First-principles data

[SCAN] tetragonal intermetallic TiMn2 [No. 139]: unit cell volume (6 atoms) = 72.14 Å³
[MACE-MPA-0 (machine-learned potential)] tetragonal Zr3MoCN3 [No. 123]: unit cell volume (8 atoms) = 94.32 Å³
[r2SCAN] orthorhombic rubidium palladium sulfide Rb2PdS2 [No. 36]: unit cell volume = 546.8 Å³, number of atoms in the cell = 20
[HSE06] rhombohedral Pb2Zn3Se3Te2 [No. 160]: unit cell volume (hexagonal axes) = 936.8 Å³, number of formula units Z = 3, volume per atom = 31.23 Å³
[PBEsol] orthorhombic Sn2SiGeO8 [No. 47]: unit cell volume = 250.7 Å³, number of atoms in the cell = 24
[r2SCAN] orthorhombic intermetallic CaSn [No. 63]: unit cell volume = 242.6 Å³, number of atoms in the cell = 8
[MACE-MPA-0 (machine-learned potential)] tetragonal intermetallic RuNiAl2 [No. 123]: unit cell volume = 51.62 Å³, number of atoms in the cell = 4
[r2SCAN] hexagonal Mo4B2SnGe [No. 187]: unit cell volume = 114.2 Å³, number of atoms in the cell = 8
[MACE-MPA-0 (machine-learned potential)] wurtzite BeO [P63mc]: unit cell volume (4 atoms) = 28.28 Å³
[r2SCAN] cubic intermetallic TcNiAl2 [No. 225]: unit cell volume = 204.5 Å³, number of formula units Z = 4
[r2SCAN] trigonal calcium zinc nitride CaZn2N2 [No. 164]: unit cell volume = 61.25 Å³, number of formula units Z = 1
[PBEsol] La3CuGe3 [Imm2]: unit cell volume (14 atoms) = 336.0 Å³, volume per atom = 24.00 Å³